Computed values

tetragonal Pd3Sb [I4/mmm] by r2SCAN → states at the Fermi level per eV per atom of its element (Pd 4d) 0.17, states at the Fermi level per eV per atom of its element (Sb 5s) 0.066, states at the Fermi level per eV per atom of its element (Sb 5p) 0.24
triclinic Na5P3O10·6H2O [P-1] by G0W0@r2SCAN → theoretical least direct gap by G0W0 with spin-orbit coupling 8.50 eV, theoretical excess of the least direct gap over the band gap by G0W0 with spin-orbit coupling 0.00 eV
monoclinic Sc5CO5 [C2/m] by MACE-MPA-0 (machine-learned potential) (remark: without LO-TO splitting) → top optical phonon 577 cm⁻¹
orthorhombic IrAsS [Pca2_1] by r2SCAN → mean on site force constant (Ir) 336 N/m, mean on site force constant (As) 275 N/m, mean on site force constant (S) 232 N/m
trigonal Nd2TeS2 [P-3m1] by r2SCAN+rVV10 shifted to the HSE06 gap (remark: 4f levels left out) → theoretical onset above band gap 0.52 eV, onset of direct absorption at 10 per μm 3.26 eV, direct absorption at 589 nm 0.00 per μm, efficiency of an ideal solar cell 0.5 μm thick by direct absorption 5.0 %
monoclinic BiCe2Rb3Se6 [C2/m] by r2SCAN+rVV10 → sizes of spin moments (with spin-orbit coupling, Ce) 1.01 μB
monoclinic Pd2Ni2Zr3Sb4 [Pm] by r2SCAN → elastic constant (C11) 146 GPa, elastic constant (C12) 86.4 GPa, elastic constant (C13) 79.2 GPa, elastic constant (C22) 152 GPa, elastic constant (C23) 98.4 GPa, elastic constant (C33) 206 GPa
orthorhombic VTiS2 [Pmma] by r2SCAN → permittivity at 633 nm (ε1) 4.9, permittivity at 633 nm (ε2) 13
tetragonal NiYSiN [P4/nmm] by r2SCAN → mean Bader charge (Y) 1.92 e, mean Bader charge (Ni) -0.60 e, mean Bader charge (Si) 0.86 e, mean Bader charge (N) -2.18 e
RbSrCl3 [Pm-3m] by r2SCAN + spin-orbit coupling → valence split off energy 0.061 eV, valence spin splitting 0.00 meV, valence spin splitting coefficient α 0.00 eV Å, conduction spin splitting 0.00 meV, conduction spin splitting coefficient α 0.00 eV Å
trigonal SnCoTeO6 [P-31c] by HSE06 → sizes of the largest moments within atomic spheres (Co) 2.70 μB
Bi2NiMnO6 [C2/c], at 600 K by r2SCAN+U → lattice thermal conductivity 1.5 W/(m K), isotopically pure lattice thermal conductivity 1.5 W/(m K), lattice thermal conductivity in 100 nm grains 1.4 W/(m K), lattice thermal diffusivity 0.46 mm²/s, isochoric heat capacity 3.32 MJ/(m³ K), heat capacity weighted anharmonic linewidth percent of frequency 7.7